Calculated properties

crystal, space group, functional, remark, total spin moment [μB/formula unit]
Tl2O3, Ia-3, r2SCAN meta-GGA, -, 0.00
Ru4AlSi3, Im-3m, DFT (PBEsol), -, 0.00
MnAg2Au6Cu2, C2/m, vdW-DF2, another spin order may be lower, 3.97
Ba3AlO3NHF, Pnma, r2SCAN+rVV10, -, 0.00
MgMn4S3Se2, R3m, HSE06 hybrid DFT, not the ground state, 20.0
T2-Nb5SiB2, -, r2SCAN meta-GGA, -, 0.00
PtAu2O5, Pmma, r2SCAN meta-GGA, the magnetic order is undecided, 0.28
Ag2CdSiSe2S2, C2, HSE06 hybrid DFT, -, 0.00
Li4Co3O7, Cm, r2SCAN+U, -, 0.00
Pu2BrCl5, Pm, r2SCAN+U, -, 10.0
ScFe6Sn5Ge, P-6m2, r2SCAN meta-GGA, -, 0.00
Fe7Si4O16, P21/c, r2SCAN+U, -, 0.00
NaFe3Ir4O12, Immm, r2SCAN meta-GGA, another spin order may be lower, 7.62
Fe2CoPd5, P4/mmm, DFT (PBE), another spin order may be lower, 9.76
Li2SrBi2, P4/nmm, r2SCAN+rVV10, -, 0.00
CrPd8, I4/mmm, r2SCAN meta-GGA, other calculations of this phase find no net moment, 2.43